Formula  Symmetry  Functional  Real part of the dielectric function at 633 nm  Imaginary relative permittivity (2nk) at 633 nm
ScCo2RuB  P4/mmm  r2SCAN  12  24